According to r2SCAN, TaRh (P4/mmm) has a unit cell volume (Z = 1) of 31.21 Å³.

According to PBEsol, TaTi<sub>2</sub>VSi<sub>4</sub> (Pmm2, #25) has a cell volume V (8 atoms) of 113.8 Å³ and a volume per atom of 14.22 Å³.